Ti2Ru3RhAl2 [P4/mmm, No. 123] was studied in r2SCAN, where its conventional cell volume (8 atoms) equals 110.8 Å³. Mg3S2 [R32, No. 155] was studied in PET-OMat-S (machine-learned potential), where its unit cell volume (hexagonal axes) equals 317.5 Å³ and its number of atoms in the cell equals 15. BaLaMnSnO6 [Cm, No. 8] was studied in r²SCAN+U, where its unit cell volume (20 atoms) equals 266.2 Å³. Within PET-OMat-S (machine-learned potential), Ga2Cu [P4/mmm, No. 123] is found to have a unit cell volume of 51.14 Å³ and a number of atoms in the cell of 3.